First-principles data

Rb2ScGaBr6 (space group R-3) | r2SCAN+rVV10 | electron density of states mass 4.1 m_e | effective density of conduction states at 300 K 2.1e+20 per cm³ | distance to the next conduction band 0.04 eV | hole mass 1.0 m_e | hole density of states mass 2.2 m_e | effective density of valence states at 300 K 8.1e+19 per cm³
CrSnO(BO3) (space group Pnma) | HSE06 | calculated least direct gap 3.33 eV | calculated band gap with spin-orbit coupling 3.31 eV
Ca3Pb2Ga2SiO12 (space group I41/acd) | HSE06 | volume 12.7 Å³/atom
La5Pt2Bi (space group I4/mcm) | r²SCAN | electrons per atom (filled shells, La 5d) 2.1 | band centre from the Fermi level (filled shells, La 5d) -1.98 eV | electrons per atom (filled shells, La 4f) 0.2 | band centre from the Fermi level (filled shells, La 4f) -1.89 eV | electrons per atom (filled shells, Pt 5d) 8.8 | band centre from the Fermi level (filled shells, Pt 5d) -3.58 eV
Rb3Pd2F7 (space group I4/mmm) | r²SCAN | mean electron mass 4.10 m_e
AcTeCl (space group P4/nmm) | r2SCAN+rVV10 | nearest neighbours (Ac–Cl) 3.11 Å | nearest neighbours (Ac–Te) 3.39 Å
xenon tetrafluoride (space group I4/m), P = 8 GPa | HSE06+D3 | change in volume -24.83 %
La2AgBi (space group P4/mmm) | r2SCAN+rVV10 | resistivity times mean free path along worst axis 24.3 ×10⁻¹⁶ Ω m² | spin polarisation of current -9 %
PbU2S5 (space group P21/c) | HSE06 | calculated band gap 1.88 eV
Hf2TiC3 (space group Pnma) | r²SCAN | colour CIELAB (L*) 72 | colour CIELAB (a*) 1 | colour CIELAB (b*) 2 | colour CIELAB (C*) 2
CdHg6Te7 (space group Cm), As_Te (site 6 of 7), 1/21 substitution | HSE06 | substitution energy 1.26 eV
Sr2AlVO5 (space group Ima2) | r2SCAN+U | energy of formation -3.12 eV/atom
SrIr3Ga4 (space group P4/mmm) | r²SCAN | field gradient Vzz (Sr) 8.33 ×10²¹ V/m² | field gradient's asymmetry (Sr) 0.00 | quadrupole coupling size (Sr) 61.4 MHz | highest NQR line (Sr) 10.2 MHz | field gradient Vzz (Ga) -0.89 ×10²¹ V/m² | field gradient's asymmetry (Ga) 0.22
LaMg7Zn5 (space group Imm2) | r²SCAN | phonon-limited resistivity at 300 K 14.0 μΩ cm
SbB3O6 (space group C2), evaluated at temperature T = 600 K | r²SCAN | median speed (heat carriers along the worst direction) 1.9 km/s
Cd2Sn2Sb3P (space group C2) | r²SCAN | volume 32.3 Å³/atom